Ru2MgO6 [P42/mnm, tetragonal] was studied in HSE06 (remark: with a line 100% as strong at 438 cm⁻¹), where its frequency ω of the mode with the highest IR intensity at the HSE06 level equals 582 cm⁻¹.